DFT results

According to r²SCAN, Mg12InGa3 [P4/mmm] has a ⟨V_Bader⟩(Mg) of 10.2 Å^3, a ⟨V_Bader⟩(In) of 53.1 Å^3 and a ⟨V_Bader⟩(Ga) of 51.4 Å^3.